compound  theory  remark  result  measured
Ru (0001) on a Ti3Al (0001) substrate  r2SCAN+rVV10  -  work of separation 5.58 J m-2; shortest nearest-neighbour distance across the interface 2.35 angstrom; interfacial contact potential 0.71 eV  -
KZnF3 (110) on a GaP (110) substrate  r2SCAN+rVV10  -  work of separation 0.991 J m-2; shortest nearest-neighbour distance across the interface 1.95 angstrom; interface dipole potential step ΔV 0.976 eV  -
ScPt3 (100) on a RbCl (100) substrate  r2SCAN+rVV10  this method failed a lab check: work of separation  work of separation 0.523 J m-2  -
RbLuO2 (10-14) on a rhombohedral GeTe (11-20) substrate  r2SCAN+rVV10  -  work of separation 0.62 J m-2; shortest nearest-neighbour distance across the interface 1.81 angstrom; interface dipole potential step ΔV -2.30 eV  -
Pnma Ru4Si3(001) on P-3m1 MgBr2(0001)  r2SCAN+rVV10  this method failed a lab check: work of separation  work of separation 0.307 J m-2  -
PdCoO2 (01-12) on a FePt (101) substrate  r2SCAN+rVV10  -  work of separation 2.44 J m-2; shortest nearest-neighbour distance across the interface 1.91 angstrom; interfacial contact potential 0.30 eV  -
NiSi (111) on a cubic TaN (100) substrate  r2SCAN+rVV10  -  work of separation 2.91 J m-2; shortest nearest-neighbour distance across the interface 1.92 angstrom; interfacial contact potential 1.51 eV  -
Fe (110)/Ni2B (112) (CuAl2 type) interface  r2SCAN+rVV10  -  work of separation 4.24 J m-2; adhesion energy W_ad (capped at twice the metal's surface energy) 4.24 J m-2; Young's contact angle 60 degrees; interfacial separation 0.75 angstrom  -
Cr2AlC (0001) on a RbTmO2 (0001) substrate, fit 3  r2SCAN+rVV10  this method failed a lab check: work of separation  work of separation 0.416 J m-2  -
Pt (100) on a TaMoN (001) substrate  r2SCAN+rVV10  -  work of separation 2.96 J m-2; shortest nearest-neighbour distance across the interface 2.64 angstrom; interfacial contact potential 3.08 eV  -
CuScS2 (11-20) on a LaCuOS (001) substrate  r2SCAN+rVV10  -  work of separation 1.13 J m-2; shortest nearest-neighbour distance across the interface 2.22 angstrom; interface dipole potential step ΔV 0.284 eV  -
Pd4S (100) on a Cu3NbSe4 (110) substrate  r2SCAN+rVV10  this method failed a lab check: work of separation  work of separation 1.63 J m-2  -
P63/mmc Mo2GaC(0001) on P63/mmc Pm(0001)  r2SCAN+rVV10  -  work of separation 3.59 J m-2; shortest nearest-neighbour distance across the interface 2.93 angstrom; interfacial contact potential 1.29 eV  -
Bi (0001)/Ti-terminated Ti2SnC (0001) (211 MAX type) interface  r2SCAN+rVV10  -  work of separation 1.83 J m-2; interfacial separation 2.43 angstrom  -
Pa (110) on a CrI3 (0001) substrate  r2SCAN+rVV10  this method failed a lab check: work of separation  work of separation 1.14 J m-2  -
HgCdO2 (100) on a RuAs2 (010) substrate  r2SCAN+rVV10  -  work of separation 1.11 J m-2; shortest nearest-neighbour distance across the interface 1.71 angstrom; interface dipole potential step ΔV -0.12 eV  -
P6/mmm TaB2(0001) on I4/mcm Mo5Si3(101)  r2SCAN+rVV10  -  work of separation 4.86 J m-2; shortest nearest-neighbour distance across the interface 2.46 angstrom; interfacial contact potential 0.36 eV  -
Ti2AlC (0001) on a Ba2HfS4 (001) substrate  r2SCAN+rVV10  this method failed a lab check: work of separation  work of separation 1.77 J m-2  -
BaO (100) on a ZnSnP2 (100) substrate  r2SCAN+rVV10  -  work of separation 0.635 J m-2; shortest nearest-neighbour distance across the interface 1.67 angstrom; interface dipole potential step ΔV -3.32 eV  -
Zr2Ni (211) on a ZnSb2O6 (100) substrate  r2SCAN+rVV10  this method failed a lab check: work of separation  work of separation 5.28 J m-2  -
R32 Ni3Se2(10-11) on Ia-3 Gd2O3(110)  r2SCAN+rVV10  this method failed a lab check: work of separation  work of separation 0.86 J m-2  -
R-3m RbTbS2(10-14) on I-42d SiO2(100)  r2SCAN+rVV10  -  work of separation 0.607 J m-2; shortest nearest-neighbour distance across the interface 2.13 angstrom; interface dipole potential step ΔV -2.17 eV  -
TmIn3 (100) on a V8N (100) substrate  r2SCAN+rVV10  -  work of separation 3.14 J m-2; shortest nearest-neighbour distance across the interface 2.63 angstrom; interfacial contact potential -0.62 eV  -
GaS (0001) on a Sr3P2O8 (0001) substrate  r2SCAN+rVV10  -  work of separation 0.28 J m-2; shortest nearest-neighbour distance across the interface 3.11 angstrom; interface dipole potential step ΔV 0.26 eV  -
Ag(001) on SiC(10−10) (4H structure)  r2SCAN+rVV10  this method failed its lab check  work of separation 2.09 J m-2; adhesion energy W_ad (capped at twice the metal's surface energy) 2.09 J m-2; Young's contact angle 52 degrees  Ag on SiC: work of adhesion = 0.31 J/m² (ceramic, 1283 K, liquid metal with 4.8 at% Si, reaction-bonded SiC, sessile drop contact angle)
CaAg (010) on a Cu (111) substrate  r2SCAN+rVV10  -  work of separation 2.00 J m-2; shortest nearest-neighbour distance across the interface 2.62 angstrom; interfacial contact potential -2.04 eV  -
P63/m PrBr3(10-10) on F-43m InP(110)  r2SCAN+rVV10  -  work of separation 0.229 J m-2; shortest nearest-neighbour distance across the interface 2.77 angstrom; interface dipole potential step ΔV -0.0623 eV  -
Si (100) on a PdSe2 (001) substrate  r2SCAN+rVV10  -  work of separation 1.41 J m-2; shortest nearest-neighbour distance across the interface 2.29 angstrom; interface dipole potential step ΔV -0.07 eV  -
InAs (110) on a PbF2 (110) substrate  r2SCAN+rVV10  -  work of separation 0.696 J m-2; shortest nearest-neighbour distance across the interface 2.13 angstrom; interface dipole potential step ΔV 1.18 eV  -
P4/nbm BaAl2Te4(100) on P4/nmm NaMgAs(001)  r2SCAN+rVV10  -  work of separation 0.19 J m-2; shortest nearest-neighbour distance across the interface 3.12 angstrom; interface dipole potential step ΔV 0.51 eV  -
ZnSnSb2 (110) on a BaSb2O6 (10-11) substrate  r2SCAN+rVV10  -  work of separation 0.83 J m-2; shortest nearest-neighbour distance across the interface 1.90 angstrom; interface dipole potential step ΔV -0.67 eV  -
W (110)/NiGe (111) (MnP type) interface  r2SCAN+rVV10  -  work of separation 4.16 J m-2; adhesion energy W_ad (capped at twice the metal's surface energy) 4.16 J m-2; Young's contact angle 86 degrees; interfacial separation 1.97 angstrom  -